First-principles data

According to DFT (r2SCAN), Sc$_{3}$O$_{4}$I in Cmcm has a unit cell volume (32 atoms) of 468.8 Å³ and a volume per atom of 14.65 Å³. According to r²SCAN+rVV10, CsLa2AgSe4 in C2/m has a unit cell volume (Z = 4) of 1001 Å³. At the DFT (PBE) level, Pd4Se7S in R3 shows a conventional cell volume (hexagonal axes) of 726.5 Å³, a number of formula units Z of 3 and a volume per atom of 20.18 Å³. At the r²SCAN+rVV10 level, CsPbAsCl6 in P312 shows a volume of the conventional unit cell (9 atoms) of 319.6 Å³. According to DFT (r2SCAN), lithium boride (LiB$_{12}$) in I$\bar{4}$2m has a unit cell volume (26 atoms) of 200.2 Å³. At the DFT (PBE) level, β-quartz germanium(IV) oxide shows a volume of the conventional unit cell of 149.9 Å³ and a number of atoms in the cell of 9. At the DFT (PBE) level, La$_{4}$SbSe$_{3}$ in Pm$\bar{3}$m shows a unit-cell volume (Z = 1) of 242.2 Å³. At the DFT (PBEsol) level, calcite-type aluminium orthoborate shows a unit cell volume (hexagonal axes, Z = 6) of 238.3 Å³ and a volume per atom of 7.943 Å³.